Meep, on r²SCAN with the gap of VASP's G₀W₀@r²SCAN predicts that BaMn$_2$As$_2$ [I4/mmm] (gap: G0W0, wavelength: 365, period: 100, width: 30, height: 150) has a wire-grid extinction ratio at 365 nm of 27.9 dB and a wire-grid transmittance at 365 nm of 65 %.
Meep, on r²SCAN predicts that Sc2SiS [R-3m] has a wire-grid extinction ratio at 365 nm of 20.4 dB and a wire-grid transmittance at 365 nm of 65 %.
Meep, on r²SCAN gives ordered Hf$_{0.5}$Zr$_{0.5}$Os [Fm-3m] a wire-grid extinction ratio at 365 nm of 44.4 dB and a wire-grid transmittance at 365 nm of 62 %.
an index that was given by hand predicts that half-Heusler LiAlSi (gap: HSE06, wavelength: 365, period: 100, width: 30, height: 150) (remark: with an index that was given by hand) has a wire-grid extinction ratio at 365 nm of 47.4 dB, a wire-grid transmittance at 365 nm of 59 %, a film's refractive index n at 365 nm of 4.16 and a film's extinction coefficient k at 365 nm of 3.50.
Meep, on r²SCAN with the gap of HSE06 predicts that TlGdSe$_2$ [R-3m] has a wire-grid extinction ratio at 365 nm of 10.9 dB and a wire-grid transmittance at 365 nm of 79 %.
Meep, on r²SCAN+rVV10 with the gap of G₀W₀@r²SCAN predicts that ordered Mg$_{0.75}$Zn$_{0.25}$Te [P-43m] (gap: G0W0, wavelength: 365, period: 100, width: 30, height: 150) has a wire-grid extinction ratio at 365 nm of 0.8 dB and a wire-grid transmittance at 365 nm of 96 %.